DFT results

| compound | space group | case | theory | remark | result |
|---|---|---|---|---|---|
| melilite-type Ba2MgO7Si2 | - | substitutional aluminum on the silicon site (Al_{Si}) | r2SCAN with HSE06 band edges | further charges may be stable | free-to-bound emission linewidth at 300 K (electron capture in charge state 0) 0.71 eV |
| K2Pd3Te4 | Fmmm, #69 | - | r2SCAN+rVV10 | - | shortest Pd–Te bond length 2.63 Å; shortest K–Te bond length 3.68 Å |
| MgY3C | Pm-3m | - | HISS+SOC | - | computed electronic band gap 0.0 eV |
| β-La2O6W | P212121, #19 | substitutional fluorine on the oxygen site (F_{O}), 4a site (0.03, 0.94, 0.07), most favorable growth conditions for the defect | r2SCAN with HSE06 band edges | further charges may be stable | defect formation enthalpy with the Fermi energy at midgap -0.97 eV |
| LaCuS2 | P21/c | interstitial La, in the growth that favours it most | r2SCAN with HSE06 band edges | - | formation energy at the VBM for charge state +3 0.95 eV; formation energy at the VBM for charge state +2 2.37 eV; formation energy at the VBM for charge state 0 6.15 eV; formation energy at the VBM for charge state -1 8.19 eV; formation energy at the VBM for charge state -2 10.67 eV |
| monoclinic O2Zr | - | magnesium–silicon complex (Mg_{Zr}–Si_{Zr}) | HSE06 | some electrons of Mg_Zr–Si_Zr(-3) may be the host's own | triple acceptor level (2-/3-) above E_v 5.05 eV; triple acceptor level (2-/3-) below E_c 0.16 eV |
| YCo2P2 | I4/mmm | - | r²SCAN | - | shortest Co–P bond length 2.23 Å; shortest Y–P bond length 2.97 Å |
| Zr4In2CO | P-3m1 | - | r²SCAN | - | G 69.5 GPa; E 177 GPa; Poisson's coefficient ν 0.27; crystallographic density D_x 7.23 g/cm3; bulk modulus (K) 131 GPa; elastic anisotropy index Aᵁ 0.16 |
| Al2Co3Cu | P4mm, #99 | - | r²SCAN | doubtful | incompressibility 131 GPa |
| O6SbYYb2 | P21/c, #14 | - | r²SCAN | - | Sb 5s electron count per atom (filled states) 0.8; normalized first moment of the occupied Sb 5s projected density of states about E_F -11.02 eV; Sb 5p electron count per atom (filled states) 1.1; normalized first moment of the occupied Sb 5p projected density of states about E_F -8.37 eV; O 2p electron count per atom (filled states) 5.0; normalized first moment of the occupied O 2p projected density of states about E_F -6.13 eV |
| Br6CsSbTl2 | R3, #146 | - | r2SCAN+rVV10 | - | V/N 40 Å³/atom |
| La3Mg3Ni2Zn | P-62m, #189 | (20-21) facet, without spin polarization | PBEsol | - | specific surface energy 1.0 J/m² |
| Li2O2Ti | P63/mmc, #194 | - | r²SCAN | - | V/N 8 Å³/atom |
| K4GeO3(NH2)2 | P21/c | - | r²SCAN | - | incompressibility 27 GPa |
| crystalline TaAlN2 on amorphous ZrO2 with 2 O/nm² between them | - | - | r2SCAN with HSE06 band edges | a learned potential made the glass; doubtful | hole injection barrier 3.941 eV |
| delafossite AgGaO2 | R-3m, #166 | electrons in the conduction band | r2SCAN with spin–orbit coupling | The undoped crystal's own electrons and holes change the coefficient by 10 μV/K or more up to 10¹⁸ per cm³ at 900 K, and the second set's often at heavier doping and lower temperature too. Those values hang on the gap, and on giving electrons and holes the same relaxation time. r2SCAN usually makes a gap too narrow. HSE06 gives these bands a gap of 2.01 eV | peak thermoelectric power factor per relaxation time at 300 K 2.6 ×10¹⁰ W/(m K² s); peak thermoelectric power factor per relaxation time at 600 K 7.4 ×10¹⁰ W/(m K² s); peak thermoelectric power factor per relaxation time at 900 K 13 ×10¹⁰ W/(m K² s) |